DyGa [Cmcm]
functional: r2SCAN
unit cell volume (8 atoms): 189.1 Å³
volume per atom: 23.64 Å³

MgInAlO4 [#12]
functional: r2SCAN
unit cell volume (Z = 4): 311.1 Å³

Ag3Zn3Sn2 [#25]
functional: PBEsol
unit cell volume (8 atoms): 146.0 Å³

MgZnSe2 [P3m1]
functional: rSCAN
unit cell volume: 97.74 Å³
number of formula units Z: 1

FeRhPd [#129]
functional: PBEsol
unit cell volume (Z = 2): 79.42 Å³

nickel disulfide [#58]
functional: mBEEF
unit cell volume (Z = 2): 90.21 Å³

vanadium pentoxide [#51]
functional: PET-OMat-S (machine-learned potential)
unit cell volume (Z = 2): 169.3 Å³

Ba2NpRuO6 [Fm-3m]
functional: r²SCAN+U
unit cell volume (40 atoms): 592.4 Å³